First-principles data

compound, space group, theory, highest lattice vibrational frequency [1/cm], "ω_LO,max at Γ [1/cm]", average phonon wavenumber [1/cm], Debye temperature from the mean phonon frequency [K], largest phonon band gap [1/cm], zero-point vibrational energy [meV atom⁻¹]
ordered CdSe0.5S0.5, I-42d, r²SCAN+rVV10, 290, 290, 149, 287, 59, 27.8
CoIn2GeO6, R3, r²SCAN+U, 672, 666, 355, 682, 9, 66.1